{"compound": "Cs₂AgBiF₆", "space_group": "I4/m", "method": "r2SCAN+rVV10", "net moment per formula unit [μB]": 0.00}
{"compound": "FePtPdNi", "space_group": "Cmmm", "method": "revPBE", "remark": "another spin order may be lower", "net moment per formula unit [μB]": 4.28}
{"compound": "Al4SiC4", "space_group": "Pnma", "method": "r²SCAN", "net moment per formula unit [μB]": 0.00}
{"compound": "orthorhombic AgTaO₃", "method": "HSE06", "net moment per formula unit [μB]": 0.00}
{"compound": "SrP3", "space_group": "C2/m", "method": "r²SCAN", "net moment per formula unit [μB]": 0.00}
{"compound": "RbCuAlN2", "space_group": "P-4m2", "method": "PBE", "remark": "another spin order may be lower", "net moment per formula unit [μB]": 0.66}
{"compound": "Ca3PtVO6", "space_group": "R-3c", "method": "r²SCAN", "net moment per formula unit [μB]": 0.00}
{"compound": "Co₂NiSn", "space_group": "P4/mmm", "method": "PBEsol+SOC", "remark": "another spin order may be lower", "net moment per formula unit [μB]": 2.13}
{"compound": "PdSn", "space_group": "P6₃/mmc", "method": "r²SCAN", "net moment per formula unit [μB]": 0.00}
{"compound": "Nb3Cu2Bi2", "space_group": "P4/mmm", "method": "r²SCAN", "net moment per formula unit [μB]": 0.00}
{"compound": "Ho3Cu3Sb4", "space_group": "I-43d", "method": "r²SCAN", "remark": "4f moments left out", "net moment per formula unit [μB]": 0.00}
{"compound": "ZrCo4Rh", "space_group": "F-43m", "method": "r²SCAN", "net moment per formula unit [μB]": 7.13}
{"compound": "Li₁₆Cu₃₂GaGe₃Si₁₂", "space_group": "Im3̄m", "method": "r²SCAN", "net moment per formula unit [μB]": 0.00}
{"compound": "Pd₅Au₂O₈", "space_group": "P2₁/c", "method": "r²SCAN", "net moment per formula unit [μB]": 0.00}
{"compound": "Ti₂ReAl", "space_group": "Cmcm", "method": "r²SCAN", "net moment per formula unit [μB]": 0.00}
{"compound": "LuYF₆", "space_group": "P6̄", "method": "HSE06", "net moment per formula unit [μB]": 0.00}